{"formula": "Fe2RuIr9", "sg": "P4/mmm", "case": "193Ir Mössbauer parameters", "xc": "r2SCAN", "mean isomer shift against Ir metal [mm/s]": 0.39}
{"formula": "La2Ir3GaAl4", "sg": "P-4m2", "case": "193Ir Mössbauer spectrum", "xc": "r2SCAN", "mean isomer shift against Ir metal [mm/s]": 1.27}